Calculated properties

## Rh<sub>2</sub>CuAl<sub>5</sub> [Pm]
DFT-PBE results
unit cell volume (Z = 1): 115.0 Å³

## sodium hydrogen fluoride [R-3m]
DFT-PBEsol results
unit cell volume (hexagonal axes): 143.0 Å³
number of atoms in the cell: 12